Computed values

At the DFT (r2SCAN) level, the (001) surface of V12CrSi3 (Pmmm) (ending in half a plane of V over V2Si and, on the other side, ending in half a plane of V over V2Si and V) shows an average surface energy of the two slab faces of 2.64 J/m2 and a mean surface stress (f$_{xx}$ + f$_{yy}$)/2 (tension positive) of 1.9 N/m.
According to DFT (r2SCAN), the (111) facet of calcium vanadium antimonide (CaV$_{3}$Sb$_{4}$) (Fmmm) (outermost layer Sb, subsurface Ca, Sb and V and, on the other side, outermost layer VSb, subsurface Sb) has an average surface energy of the two slab faces of 0.81 J/m2 and a mean surface stress (f$_{xx}$ + f$_{yy}$)/2 (tension positive) of 0.7 N/m.
At the DFT (r2SCAN) level, the (10$\bar{1}$1) facet of hafnium tin carbide MAX phase (outermost layer Sn, subsurface Hf and C and, on the other side, outermost layer Hf, subsurface C) shows an average surface energy of the two slab faces of 1.85 J/m2 and a mean surface stress (f$_{xx}$ + f$_{yy}$)/2 (tension positive) of 2.3 N/m.
According to DFT (r2SCAN), the (113) facet of titanium sulfide (Ti$_{13}$S$_{24}$) (P$\bar{1}$) (outermost layer TiS$_{3}$ (out of Ti$_{6}$S$_{12}$), subsurface Ti$_{6}$S$_{10}$ (out of Ti$_{7}$S$_{12}$) and Ti$_{6}$S$_{12}$ and, on the other side, outermost layer TiS$_{2}$ (out of Ti$_{7}$S$_{12}$), subsurface Ti$_{5}$S$_{9}$ (out of Ti$_{6}$S$_{12}$) and Ti$_{7}$S$_{12}$) has an average surface energy of the two slab faces of 0.72 J/m2 and a mean surface stress (f$_{xx}$ + f$_{yy}$)/2 (tension positive) of 0.0 N/m.
At the r2SCAN+rVV10 level, the (041) facet of niobium nickel telluride (NbNiTe$_{5}$) (Cmcm) (outermost layer a half-occupied layer of Te, subsurface a half-occupied layer of Te, Te, Nb, NiTe (out of NiTe$_{2}$) and Nb and, on the other side, outermost layer Te (out of NiTe$_{2}$), subsurface Te, a half-occupied layer of Te, Ni, a half-occupied layer of Te and Te) shows an average surface energy of the two slab faces of 0.33 J/m2 and a mean surface stress (f$_{xx}$ + f$_{yy}$)/2 (tension positive) of 0.1 N/m.
According to r2SCAN+U, the (010) facet of copper nickel oxide (CuNi$_{3}$O$_{4}$) (Cmmm) (outermost layer O, subsurface 2 Ni and, on the other side, outermost layer CuNiO$_{2}$, subsurface O) has an average surface energy of the two slab faces of 0.90 J/m2, an energy separation of unfilled surface states below the conduction-band bottom of 0.42 eV and a mean surface stress (f$_{xx}$ + f$_{yy}$)/2 (tension positive) of 3.1 N/m.
According to DFT (r2SCAN), the (111) facet of C15 NbBe$_{2}$ (outermost layer 3 Be, subsurface Nb and, on the other side, outermost layer Nb, subsurface Be) has an average surface energy of the two slab faces of 2.51 J/m2 and a mean surface stress (f$_{xx}$ + f$_{yy}$)/2 (tension positive) of 1.7 N/m.
According to DFT (r2SCAN), the (01$\bar{1}$2) facet of iron rhodium germanide (FeRh$_{4}$Ge$_{2}$) (R$\bar{3}$m) (outermost layer Fe, subsurface 2 Rh and, on the other side, outermost layer 2 Rh, subsurface 2 Ge) has an average surface energy of the two slab faces of 1.90 J/m2 and a mean surface stress (f$_{xx}$ + f$_{yy}$)/2 (tension positive) of 1.5 N/m.
According to DFT (r2SCAN), the (101) facet of barium zirconium ruthenium oxide (Ba$_{3}$ZrRuO$_{7}$) (I4mm) (outermost layer a half-occupied layer of Ba, subsurface O, Ba and O) has an average surface energy of the two slab faces of 0.97 J/m2 and a mean surface stress (f$_{xx}$ + f$_{yy}$)/2 (tension positive) of 1.7 N/m.
According to DFT (r2SCAN), the (01$\bar{1}$) facet of lanthanum gadolinium oxide (La$_{5}$Gd$_{3}$O$_{12}$) (P1) (outermost layer LaO$_{2}$, subsurface LaGdO$_{2}$ and O and, on the other side, outermost layer O, subsurface La$_{2}$GdO$_{3}$) has an average surface energy of the two slab faces of 0.98 J/m2, a height of occupied surface states above the valence-band maximum (VBM) of 0.20 eV, an energy separation of unfilled surface states below the conduction-band bottom of 0.46 eV and a mean surface stress (f$_{xx}$ + f$_{yy}$)/2 (tension positive) of 0.3 N/m.
At the r2SCAN+rVV10 level, the (100) facet of C$_{4}$H$_{8}$CuN$_{4}$O$_{8}$ (C2/c) (outermost layer H$_{2}$O$_{3}$, subsurface N and O and, on the other side, outermost layer H, subsurface CN) shows an average surface energy of the two slab faces of 0.27 J/m2, an energy separation of unfilled surface states below the conduction-band bottom of 0.27 eV and a mean surface stress (f$_{xx}$ + f$_{yy}$)/2 (tension positive) of 0.3 N/m.
According to r2SCAN+rVV10, the (0001) surface of 3R-MoTe2 (R3m) (ending in Te over Mo) has an average surface energy of the two slab faces of 0.19 J/m2, a work of cleavage of 23.3 meV Å⁻² and a mean surface stress (f$_{xx}$ + f$_{yy}$)/2 (tension positive) of 0.1 N/m.